First-principles data

2H-TaLiSe$_2$, temperature: 300, bands: hse06, carriers: holes, doping: 19; AMSET without the carriers' screening of phonons (r2SCAN's bands fitted to HSE06's, with spin-orbit coupling); hole mobility at 300 K (AMSET) 138 cm² V⁻¹ s⁻¹; second-best-axis μ$_p$ at 300 K computed with AMSET 175 cm² V⁻¹ s⁻¹; relative contribution of polar optical phonons to hole scattering in the pure crystal at 300 K 94 %; 1/τ$_{POP}$ (holes, pure crystal, 300 K) 23.2 per ps; μ$_p$ from AMSET at 300 K and 10¹⁹ holes/cm³ 76 cm² V⁻¹ s⁻¹; AMSET-predicted p-type electrical conductivity at a carrier density of 10¹⁹ cm⁻³ and T = 300 K 122 S/cm